Within HSE06 + spin-orbit coupling, conduction-band electrons in Li3P7 (space group P212121) is found to have a Seebeck coefficient S at T = 300 K and doping concentration 1e+18 cm⁻³ of -626 μV/K, a Seebeck coefficient S at T = 300 K and doping concentration 1e+19 cm⁻³ of -429 μV/K, a Seebeck coefficient S at T = 300 K and doping concentration 1e+20 cm⁻³ of -243 μV/K and a Seebeck coefficient S at T = 300 K and doping concentration 1e+21 cm⁻³ of -93 μV/K.
Fe4GeP3Sr2 (space group Amm2) was studied in r2SCAN, where its calculated density equals 5.13 g/cc.
I4PtRb2 (space group I4/mmm) was studied in r2SCAN, where its r2SCAN band gap before spin-orbit correction equals 1.64 eV.
Within r2SCAN+rVV10, AsInTeZn (space group Pmn21) is found to have a volume per atom of 28.1 Å3/atom.
HfN3TaZr (space group C2/c) was studied in vdW-DF3-opt2, where its enthalpy of formation equals -1.69 eV/atom.
Within HSE06 + spin-orbit coupling, conduction-band electrons in Ba3CrO6 (space group Cmc21) (remark: The electrons are so heavy that they may hop rather than move in bands, which the calculation assumes) is found to have a Seebeck coefficient S at T = 300 K and doping concentration 1e+18 cm⁻³ of -762 μV/K, a Seebeck coefficient S at T = 300 K and doping concentration 1e+19 cm⁻³ of -564 μV/K, a Seebeck coefficient S at T = 300 K and doping concentration 1e+20 cm⁻³ of -366 μV/K and a Seebeck coefficient S at T = 300 K and doping concentration 1e+21 cm⁻³ of -172 μV/K.
HfRh2Si (space group Cmcm) (partner: MgO(001), face: (0 2 1)) was studied in r2SCAN+rVV10, where its W_adh with MgO(001) (DFT, r²SCAN+rVV10) equals 1.32 J/m², its wetting ratio with the (001) surface of MgO calculated using r2SCAN with rVV10 nonlocal correlation equals 0.26 and its r2SCAN+rVV10 interface energy with MgO(001) equals 2.44 J/m².
HfNb3Ru4 (space group Pmmm) was studied in r2SCAN, where its D(E_F) with spin-orbit interaction equals 0.98 per eV per atom and its cohesive energy with SOC equals 6.56 eV/atom.
Within r2SCAN, the (01-11) Al10Mg4Zn7 surface (space group P-3) is found to have a work function φ of 4.12 eV.
Holes in Mg2O4Pd (space group Cmmm) was studied in r2SCAN + spin-orbit coupling, where its Seebeck coefficient S at T = 900 K and doping concentration 1e+18 cm⁻³ equals 748 μV/K, its Seebeck coefficient S at T = 900 K and doping concentration 1e+19 cm⁻³ equals 550 μV/K, its Seebeck coefficient S at T = 900 K and doping concentration 1e+20 cm⁻³ equals 354 μV/K and its Seebeck coefficient S at T = 900 K and doping concentration 1e+21 cm⁻³ equals 178 μV/K.
Within r2SCAN, Ag4Au3Sn2 (space group C2/m) is found to have a D(E_F) with spin-orbit interaction of 0.31 per eV per atom.
An Y dopant on a Zr site paired with an Y dopant on a Zr site in zircon-type O4SiZr was studied in r2SCAN, where its E_bind (> 0 is attractive) for Y_Zr′ + Y_Zr′ -> (Y_Zr-Y_Zr)′′ equals -0.33 eV.
Within r2SCAN with HSE06 band edges, an Al dopant on a Be site in BeCdGe2P4 (space group I-4) (under the most favorable growth conditions for the defect) (remark: further charges may be stable) is found to have an E_f(q = +1, E_F = E_VBM) of -0.83 eV.
AlFeMn2Ta2 (space group Cmcm) was studied in PBEsol, where its volume per atom equals 13.3 Å3/atom.
CaCl6TiTl (space group C2/c) was studied in HSE06, where its largest absolute integrated magnetization in any Ti atomic sphere equals 0.83 Bohr magnetons.
Dy7Ir2Te2 (space group Imm2) was studied in r2SCAN, where its ε_2^inter(0.5 eV) equals 50, its ε_2^inter(0.75 eV) equals 35, its ε_2^inter(1 eV) equals 31, its ε_2^inter(1.25 eV) equals 27, its ε_2^inter(1.5 eV) equals 19 and its ε_2^inter(2 eV) equals 12.
MnO7Y3 (space group C2221) was studied in r2SCAN+U, where its electron DOS effective mass equals 1.2 m_0, its electron effective density of states (Nc) at 300 K equals 3.3e+19 per cm³, its CB1–CB2 separation within the CBM spin channel equals 0.23 eV, its separation between the spin-up and spin-down conduction band minima equals 1.42 eV, its effective mass of a hole (m*_h) equals 3.3 m_0 and its hole density-of-states effective mass equals 3.4 m_0.
Aluminum dissolved at low concentration in TaW (space group Pm-3m) was studied in r2SCAN (remark: it replaces W), where its solution enthalpy at the solid solubility limit equals 0.35 eV and its misfit volume ΔV equals 0.3 Å³ per solute atom.
Within the study of a defect (r2SCAN, against HSE06's band edges), Cu in an interstitial position in coesite (O2Si) (space group C2/c) is found to have a defect formation energy (DFE) with E_F at the center of the band gap, under defect-favoring growth conditions of 3.04 eV and a formation energy of interstitial Cu at mid-gap, referenced to elemental Cu of 3.04 eV.
Ca3Ga2N4 (space group C2/c) (at 600 kelvin) was studied in r2SCAN, where its phonon frequency below which 50% of the heat is carried equals 72 1/cm and its phonon frequency below which 90% of the heat is carried equals 248 1/cm.
stannite CuGaSe4Zn2 (space group I-42m) was studied in AMSET without the carriers' screening of phonons (r2SCAN's bands fitted to HSE06's, with spin-orbit coupling), where its polar optical phonon (POP) fraction of intrinsic electron scattering at 600 K equals 95 %, its AMSET n-type PF_best/PF_worst at 600 K and the optimal doping for the best axis equals 1.0, its AMSET power factor at 600 K and optimal electron doping along the most favourable axis equals 5.7 μW/(cm K²), its AMSET n-type conductivity at 600 K for n = 10¹⁹ cm⁻³ equals 253 S/cm and its AMSET-calculated mobility at 600 K for an electron concentration of 10¹⁹ cm⁻³ equals 158 cm²/(V s).
Within r2SCAN+U and HSE06, CrF6Si (space group P-1) is found to have a static relative permittivity of 4.9.
Within HISS, 15R-SZn is found to have a calculated widest band gap in the vicinity of the Fermi level of 4.012 eV and a calculated energy of the lowest unoccupied state relative to the highest occupied state of 4.012 eV. Experimentally, SZn (β, zincblende, F-43m) has a band gap of 3.84 eV.
the (211) Ga2LiTa surface (space group P4/mmm) was studied in PBEsol, where its E_surf equals 1.63 J/m².